Computed values

LaTeCl (P4/nmm, no. 129) / r2SCAN / volume of the conventional unit cell: 172.6 Å³ / number of atoms in the cell: 6
Mg₅SSe₄ (R3m, no. 160) / HSE06 / volume of the conventional unit cell (hexagonal axes): 768.3 Å³ / number of formula units Z: 3
ScNi₂Pd₄ (Cmmm, no. 65) / PBEsol / volume of the conventional unit cell (Z = 4): 387.8 Å³
BaYBi (I4/mmm, no. 139) / optB88-vdW / volume of the conventional unit cell: 446.7 Å³ / number of atoms in the cell: 12
Na₅Al₂ (R3̄m, no. 166) / BEEF-vdW / volume of the conventional unit cell (hexagonal axes, Z = 3): 567.9 Å³
Cu2In2Se3S (C2) / PBEsol / volume of the conventional unit cell: 371.0 Å³ / number of formula units Z: 2
ordered Zn₀.₂₅Mg₀.₇₅S (P4̄3m, no. 215) / MACE-MPA-0 (machine-learned potential) / volume of the conventional unit cell: 202.0 Å³ / number of atoms in the cell: 8 / volume per atom: 25.25 Å³
Fe₇IrMnNi₅ (P4mm, no. 99) / PBEsol (remark: doubtful) / volume of the conventional unit cell: 154.2 Å³ / number of formula units Z: 1 / volume per atom: 11.01 Å³
Cs₅CoSO₂ (P4/mmm, no. 123) / PET-OMat-S (machine-learned potential) / volume of the conventional unit cell: 333.6 Å³ / number of atoms in the cell: 9
La₂RuMnO₆ (Fm3̄m, no. 225) / LDA / volume of the conventional unit cell (Z = 4): 450.6 Å³
CdScF₅ (C2/c, no. 15) / r2SCAN / volume of the conventional unit cell (28 atoms): 422.5 Å³ / volume per atom: 15.09 Å³
ScBN₂ (Pna2₁, no. 33) / PET-OMAD-S (machine-learned potential) / volume of the conventional unit cell (16 atoms): 144.3 Å³
Ga(NH2)F2 (Imm2) / r2SCAN+rVV10 / volume of the conventional unit cell (12 atoms): 116.8 Å³
TaGeSi (Fdd2, no. 43) / PBEsol / volume of the conventional unit cell: 364.7 Å³ / number of formula units Z: 8
Hf₆W₂C₇ (P3̄m1, no. 164) / r2SCAN / volume of the conventional unit cell (15 atoms): 186.6 Å³ / volume per atom: 12.44 Å³
Ag₁₆In₈Al₇BSe₃₂ (I4̄, no. 82) / HSEsol / volume of the conventional unit cell: 3215 Å³ / number of atoms in the cell: 128 / volume per atom: 25.12 Å³
NiFeS₄ (P2₁/c, no. 14) / HSE06 / volume of the conventional unit cell: 174.2 Å³ / number of atoms in the cell: 12
Fr2IF (P4/nmm) / r2SCAN+rVV10 / volume of the conventional unit cell: 345.0 Å³ / number of atoms in the cell: 8
CsBa₃ (Fm3̄m, no. 225) / PBEsol / volume of the conventional unit cell: 1038 Å³ / number of formula units Z: 4 / volume per atom: 64.88 Å³
GaAs (gallium(III) arsenide) / PET-OMAD-S (machine-learned potential) / volume of the conventional unit cell: 181.7 Å³ / number of atoms in the cell: 8
AgGaSe₂ (silver gallium diselenide) (P4₂/m, no. 84) / MACE-MPA-0+D3(BJ) (machine-learned potential) / volume of the conventional unit cell: 229.9 Å³ / number of formula units Z: 2
AgZn2GaTe4 (I-42m) / r2SCAN / volume of the conventional unit cell (Z = 2): 473.6 Å³ / volume per atom: 29.60 Å³
GeBi₂Sb₂Te₇ (P3̄m1, no. 164) / rev-vdW-DF2 / volume of the conventional unit cell: 389.7 Å³ / number of formula units Z: 1
CdSnZn₂Te₄ (I4̄, no. 82) / PBEsol / volume of the conventional unit cell: 530.8 Å³ / number of atoms in the cell: 16
MnCo2Pt9 (P4/mmm) / HSE03 / volume of the conventional unit cell (12 atoms): 177.4 Å³
ZnCd₃S₄ (Pm3̄m, no. 221) / r2SCAN / volume of the conventional unit cell: 155.2 Å³ / number of formula units Z: 1 / volume per atom: 19.40 Å³
AgBSi₄N₄ (P4̄3m, no. 215) / r2SCAN / volume of the conventional unit cell (Z = 1): 282.7 Å³
calcite-type indium orthoborate (R3̄c, no. 167) / PBEsol / volume of the conventional unit cell (hexagonal axes, Z = 6): 315.4 Å³ / volume per atom: 10.51 Å³
SrBaNH (R3m, no. 160) / r2SCAN-L / volume of the conventional unit cell (hexagonal axes, 12 atoms): 258.8 Å³
Rb2PdAs2 (Cmcm) / r2SCAN+rVV10 / volume of the conventional unit cell: 600.4 Å³ / number of atoms in the cell: 20
Ba₆V₄SeS₁₅ (Cc, no. 9) / r2SCAN / volume of the conventional unit cell: 3061 Å³ / number of formula units Z: 4
Sc₂TeS₂ (Immm, no. 71) / r2SCAN+rVV10 / volume of the conventional unit cell (Z = 2): 248.2 Å³